DFT results

YHfCu2In (No. 136) | DFT-r2SCAN | total spin moment 0.00 μB/formula unit
PtAl (Fm-3m) | DFT-r2SCAN | total spin moment 0.00 μB/formula unit
Os2Te3Se (No. 148) | DFT-r2SCAN | total spin moment 0.00 μB/formula unit
LuScPd (No. 189) | DFT-r2SCAN | total spin moment 0.00 μB/formula unit
MnNi5 (No. 189) | DFT-PBEsol | total spin moment 5.77 μB/formula unit
Pd3Zn (No. 139) | DFT-r2SCAN | total spin moment 0.00 μB/formula unit
MnZn2N3 (No. 36) | WC (remark: not the ground state) | total spin moment 1.86 μB/formula unit
MnRhPtSn (No. 216) | AM05+SOC (remark: another spin order may be lower) | total spin moment 4.34 μB/formula unit
MnIn15Se16S8 (No. 1) | r2SCAN+rVV10 (remark: the magnetic order is undecided) | total spin moment 4.0 μB/formula unit
CuSe2Cl (No. 4) | r2SCAN+rVV10 | total spin moment 0.00 μB/formula unit
Fe2Ni3 (No. 12) | DFT-PBEsol | total spin moment 7.0 μB/formula unit
SrCuAsF7 (P21/c) | DFT-r2SCAN (remark: the magnetic order is undecided) | total spin moment 0.00 μB/formula unit
MoFe2B4 (No. 71) | DFT-PBEsol (remark: other calculations of this phase find no net moment) | total spin moment 1.39 μB/formula unit
Ti2TaZnC2 (No. 194) | DFT-r2SCAN | total spin moment 0.00 μB/formula unit
CaY2Pd2 (C2/m) | DFT-r2SCAN | total spin moment 0.14 μB/formula unit
SrRuO3 (No. 140) | PBE+rVV10L | total spin moment 1.77 μB/formula unit